Simulation summary

[r²SCAN] ZrIrPdCu [Pmmm]: 3d orbital population per Cu atom (occupied states) = 9.7, centroid of the occupied Cu 3d PDOS (EF = 0) = -3.48 eV
[r²SCAN] Ba2 Hf1 O6 Pd1 [Fm-3m, #225]: 5p orbital population per Ba atom (occupied states) = 5.9, band center ε_5p − E_VBM of occupied Ba states = -10.39 eV, 4d orbital population per Pd atom (occupied states) = 7.8, band center ε_4d − E_VBM of occupied Pd states = -3.75 eV, 5d orbital population per Hf atom (occupied states) = 1.9, band center ε_5d − E_VBM of occupied Hf states = -3.15 eV
[r2SCAN+rVV10] Mo1 S2 Se2 W1 [P-6m2, #187]: 5d orbital population per W atom (occupied states) = 4.9, band center ε_5d − E_VBM of occupied W states = -3.98 eV, 4d orbital population per Mo atom (occupied states) = 5.3, band center ε_4d − E_VBM of occupied Mo states = -2.94 eV, 4p orbital population per Se atom (occupied states) = 4.2, band center ε_4p − E_VBM of occupied Se states = -3.46 eV
[r²SCAN] Al1 Cu2 Ru1 Sc4 [R-3m, #166]: 3p orbital population per Al atom (occupied states) = 2.8, centroid of the occupied Al 3p PDOS (EF = 0) = -2.17 eV
[r²SCAN] Cu2 Ge1 Mn1 S2 Te2 [Fmm2, #42]: 3d orbital population per Cu atom (occupied states) = 9.8, band center ε_3d − E_VBM of occupied Cu states = -2.33 eV, 3d orbital population per Mn atom (occupied states) = 5.4, band center ε_3d − E_VBM of occupied Mn states = -3.59 eV, 4s orbital population per Ge atom (occupied states) = 1.4, band center ε_4s − E_VBM of occupied Ge states = -10.18 eV
[r2SCAN+rVV10] K3 Rb1 Sb2 Zn1 [P63/mmc, #194]: 5s orbital population per Sb atom (occupied states) = 1.8, band center ε_5s − E_VBM of occupied Sb states = -7.99 eV, 5p orbital population per Sb atom (occupied states) = 4.7, band center ε_5p − E_VBM of occupied Sb states = -0.82 eV
[r²SCAN] Ca2 Ge2 Zn1 [C2/m, #12]: 3d orbital population per Zn atom (occupied states) = 10, centroid of the occupied Zn 3d PDOS (EF = 0) = -8.02 eV, 4s orbital population per Ge atom (occupied states) = 1.6, centroid of the occupied Ge 4s PDOS (EF = 0) = -8.87 eV, 4p orbital population per Ge atom (occupied states) = 3.9, centroid of the occupied Ge 4p PDOS (EF = 0) = -2.79 eV
[r2SCAN+rVV10] selenium disulfide [C2, #5]: 4p orbital population per Se atom (occupied states) = 4.0, band center ε_4p − E_VBM of occupied Se states = -3.26 eV, 3p orbital population per S atom (occupied states) = 4.1, band center ε_3p − E_VBM of occupied S states = -3.75 eV
[r²SCAN] C2 Cd1 O6 Pb1 [R-3, #148]: 2p orbital population per C atom (occupied states) = 1.4, band center ε_2p − E_VBM of occupied C states = -6.27 eV, 2p orbital population per O atom (occupied states) = 4.8, band center ε_2p − E_VBM of occupied O states = -3.52 eV
[r2SCAN+U] Cs3 F9 K2 Np1 [P-3m1, #164]: 5p orbital population per Cs atom (occupied states) = 5.9, band center ε_5p − E_VBM of occupied Cs states = -6.49 eV, 3p orbital population per K atom (occupied states) = 6.0, band center ε_3p − E_VBM of occupied K states = -10.61 eV, 6d orbital population per Np atom (occupied states) = 1.2, band center ε_6d − E_VBM of occupied Np states = -4.32 eV
[r2SCAN+rVV10] Ca1 Cl6 Ge1 Sn1 [P42nm, #102]: 5s orbital population per Sn atom (occupied states) = 2.0, band center ε_5s − E_VBM of occupied Sn states = -4.77 eV, 5p orbital population per Sn atom (occupied states) = 1.3, 4s orbital population per Ge atom (occupied states) = 2.0, band center ε_4s − E_VBM of occupied Ge states = -6.20 eV, 4p orbital population per Ge atom (occupied states) = 1.4
[r²SCAN] Ga2 Si1 Sr3 [Pnma, #62]: 4s orbital population per Ga atom (occupied states) = 1.5, centroid of the occupied Ga 4s PDOS (EF = 0) = -5.72 eV, 4p orbital population per Ga atom (occupied states) = 3.0, centroid of the occupied Ga 4p PDOS (EF = 0) = -1.42 eV, 3p orbital population per Si atom (occupied states) = 3.3, centroid of the occupied Si 3p PDOS (EF = 0) = -2.61 eV
[r2SCAN+rVV10] Co1 Te4 V1 [P2/m, #10]: 5p orbital population per Te atom (occupied states) = 4.2, centroid of the occupied Te 5p PDOS (EF = 0) = -2.97 eV
[r²SCAN] Ag1 Cr2 O8 Y1 [I-4, #82]: 2p orbital population per O atom (occupied states) = 4.7, band center ε_2p − E_VBM of occupied O states = -3.11 eV
[r2SCAN+U] NiV2O6 [Amm2]: 3d orbital population per Ni atom (occupied states) = 8.1, band center ε_3d − E_VBM of occupied Ni states = -2.55 eV, 3d orbital population per V atom (occupied states) = 2.9, band center ε_3d − E_VBM of occupied V states = -3.51 eV, 2p orbital population per O atom (occupied states) = 4.8, band center ε_2p − E_VBM of occupied O states = -2.59 eV
[r2SCAN+rVV10] Ga1 I6 In5 [C2/m, #12]: 5s orbital population per In atom (occupied states) = 1.9, band center ε_5s − E_VBM of occupied In states = -3.50 eV, 5p orbital population per In atom (occupied states) = 1.0, 4s orbital population per Ga atom (occupied states) = 2.0, band center ε_4s − E_VBM of occupied Ga states = -4.37 eV, 4p orbital population per Ga atom (occupied states) = 1.1